Calculated properties

We ran r2SCAN on Li4S2O4 (I4_1/amd) and found that its cell volume (40 atoms) is 543.2 Å³ and its volume per atom is 13.58 Å³.

We ran HSE06 on Ni3Mg4O8 (I4/mmm) and found that its volume of the unit cell (30 atoms) is 286.2 Å³.

When Cu2SmSi2 (I4/mmm) is calculated with r2SCAN, the unit cell volume is 160.2 Å³, the number of atoms in the cell is 10 and the volume per atom is 16.02 Å³.

When Rb3LuCl6 (R-3) is calculated with r2SCAN, the unit cell volume (hexagonal axes, 30 atoms) is 1037 Å³.

When ordered Ta0.5Nb0.5P (Pmm2) is calculated with optPBE-vdW, the unit-cell volume is 129.3 Å³ and the number of atoms in the cell is 8.

When Mo5Nb3 (Im-3m) is calculated with r2SCAN, the unit cell volume (16 atoms) is 262.2 Å³.

When AuK4RbAs2 (R-3m) is calculated with MS1, the volume of the conventional unit cell (hexagonal axes) is 804.2 Å³, the number of formula units Z is 3 and the volume per atom is 33.51 Å³.

When Nb7V (I4/mmm) is calculated with PET-MAD-S 1.6 (machine-learned potential), the conventional cell volume is 282.6 Å³ and the number of formula units Z is 2.

We ran rev-vdW-DF2 on tetradymite-type Sb2Te2Se (R-3m) and found that its cell volume (hexagonal axes) is 463.6 Å³ and its number of atoms in the cell is 15.

We ran r2SCAN on FeCuSe2 (P-42m) and found that its unit cell volume is 166.7 Å³ and its number of atoms in the cell is 8.

When MgZr2N (C2/m) is calculated with r2SCAN, the volume of the conventional unit cell is 143.9 Å³ and the number of formula units Z is 2.

We ran r2SCAN on 3R-InCuO2 and found that its cell volume V (hexagonal axes) is 164.0 Å³, its number of atoms in the cell is 12 and its volume per atom is 13.67 Å³.

We ran r2SCAN on Zr5Sc2O13 (R3) and found that its unit-cell volume (hexagonal axes, 120 atoms) is 1372 Å³ and its volume per atom is 11.43 Å³.

When InNbS2 (P-6m2) is calculated with r2SCAN, the cell volume (Z = 1) is 83.44 Å³.

When VTiCN (P3m1) is calculated with MACE-MPA-0 (machine-learned potential), the cell volume V (Z = 1) is 36.89 Å³ and the volume per atom is 9.222 Å³.

We ran SG4 on In2Ni (I4/mcm) and found that its volume of the conventional unit cell (12 atoms) is 216.6 Å³ and its volume per atom is 18.05 Å³.